{"compound": "Ba2BiHfO6", "space_group": "I4/m", "method": "DFT-r2SCAN", "Ba 5d contribution to N(EF) in states per eV per Ba atom": 0.004, "Bi 6s contribution to N(EF) in states per eV per Bi atom": 0.63, "Bi 6p contribution to N(EF) in states per eV per Bi atom": 0.012, "Hf 5d contribution to N(EF) in states per eV per Hf atom": 0.12, "O 2p contribution to N(EF) in states per eV per O atom": 0.26}
{"compound": "RuCuAl", "space_group": "Cmmm", "method": "DFT-r2SCAN", "Ru 4d contribution to N(EF) in states per eV per Ru atom": 0.84, "Cu 3d contribution to N(EF) in states per eV per Cu atom": 0.18, "Al 3p contribution to N(EF) in states per eV per Al atom": 0.13}